Computed values

1. barium silver arsenide BaAg8As4 (I4/m, no. 87): r²SCAN energy above the convex hull 91 meV atom⁻¹, cohesive energy per atom 2.96 eV per atom, N(E_F) 0.30 per eV per atom, band-structure Sommerfeld coefficient γ_band 9.1 mJ/(mol K²), ρ 7.82 g/cm3
2. lanthanum gallium germanide La3Ga4Ge4 (Immm, no. 71): r²SCAN energy above the convex hull 111 meV atom⁻¹, cohesive energy per atom 4.11 eV per atom, N(E_F) 0.44 per eV per atom, band-structure Sommerfeld coefficient γ_band 11.3 mJ/(mol K²), ρ 6.58 g/cm3